SrCu3Ge4O12 (Im-3); HSE06; highest vibration at Γ, without the longitudinal shift, in HSE06 724 cm⁻¹; strength of the strongest infrared line in HSE06 4886 km/mol per formula unit; strength per volume of all the infrared lines in HSE06 80.21 km/mol per Å³; share of the strongest infrared line in the strength of all, in HSE06 32 %
Zn5Se4S (No. 160); HSE06; highest vibration at Γ, without the longitudinal shift, in HSE06 316 cm⁻¹; strength of the strongest infrared line in HSE06 514 km/mol per formula unit; strength per volume of all the infrared lines in HSE06 9.04 km/mol per Å³; share of the strongest infrared line in the strength of all, in HSE06 25 %; frequency of the strongest infrared line in HSE06 207 cm⁻¹